Computed values

| crystal | symmetry | theory | remark | result |
|---|---|---|---|---|
| PdIr₂ | No. 164 | r²SCAN | - | magnetic moment 0.00 μB per formula unit |
| Sc2Cr4O9 | Pbam | PBE+U | - | magnetic moment 0.00 μB per formula unit |
| Zn₄O₃S | No. 121 | r²SCAN | - | net magnetic moment 0.00 μB/formula unit |
| Os₂Gd₃Ge₃ | No. 63 | PBE+U | - | net magnetic moment per formula unit 0.00 μB |
| MnCaO₃ | No. 221 | SCAN+rVV10 | not the ground state | total magnetic moment 3.0 μB per formula unit |
| PtFeNb₂ | No. 123 | r²SCAN | - | net magnetic moment 1.43 μB/formula unit |
| NbTiZrAs | No. 63 | r²SCAN | - | net moment per formula unit 0.00 μB |
| Mo2Fe3Ni4 | C2/m | r²SCAN | doubtful; another spin order may be lower | magnetic moment 6.80 μB/formula unit |
| Nb₂CuO₆ | No. 2 | optPBE-vdW | not the ground state | magnetic moment per formula unit 1.00 μB |
| NiRhSb3Te | P21 | r²SCAN | - | net magnetic moment per formula unit 0.00 μB |
| TaVTeSe7 | P1 | GGA-PBE | - | magnetic moment 0.47 μB per formula unit |
| ThTe₂ | No. 164 | r²SCAN+rVV10 | - | magnetic moment per formula unit 0.00 μB |
| CrNiTe2 | P-3m1 | r²SCAN | doubtful; another spin order may be lower | net magnetic moment 2.34 μB per formula unit |
| Zr3Ti2Pt3 | P63/mcm | r²SCAN | - | net moment 0.00 μB/formula unit |
| GaIn₂La₅ | No. 55 | r²SCAN | - | net moment 0.00 μB per formula unit |
| Ni₂PtFe | No. 12 | GGA-PBEsol | another spin order may be lower | total magnetic moment 4.49 μB per formula unit |
| VOSe | No. 65 | GGA-PBEsol | another spin order may be lower | magnetic moment 1.00 μB per formula unit |
| CoLi₅SeO₂ | No. 123 | r²SCAN | another spin order may be lower | magnetic moment 2.00 μB/formula unit |
| MnReK₂H₆ | No. 225 | r²SCAN | - | magnetic moment per formula unit 0.00 μB |
| Sn₃RhRb | No. 194 | r²SCAN+rVV10 | - | net moment per formula unit 0.00 μB |
| Sn₂Co₉Sr | No. 127 | GGA-PBE | another spin order may be lower | net moment 12.19 μB per formula unit |
| O′3-type Co₂Na₃SbO₆ | - | r²SCAN+U | the magnetic order is undecided | net magnetic moment per formula unit 6.0 μB |
| Ba2NdNbO6 | C2/m | r²SCAN | 4f moments left out | net magnetic moment per formula unit 0.00 μB |
| SrSnV2WO11 | Pc | r²SCAN | - | net moment per formula unit 0.00 μB |
| Ag₂Gd | No. 139 | optB88-vdW | in its own antiferromagnetic order | magnetic moment 0.00 μB/formula unit |
| PtAg₃Cl₈ | No. 21 | r²SCAN+rVV10 | - | net magnetic moment 0.25 μB per formula unit |
| IrZnLa₂O₆ | No. 14 | optB88-vdW | - | total spin moment 0.91 μB/formula unit |
| Eu2O2(CO3) | C2 | r²SCAN | the magnetic order is undecided | magnetic moment per formula unit 12.0 μB |
| MoCrCaO₆ | No. 8 | GGA-PBEsol | another spin order may be lower | net magnetic moment per formula unit 2.00 μB |
| Fe₂CaSi₂ | No. 139 | r²SCAN | - | total magnetic moment 0.00 μB/formula unit |
| Rh₂Pt₃CoFe₂ | No. 25 | GGA-PBE | another spin order may be lower | magnetic moment 9.41 μB per formula unit |
| CaMn2F6 | I4/mmm | r²SCAN+U | - | net moment 0.00 μB per formula unit |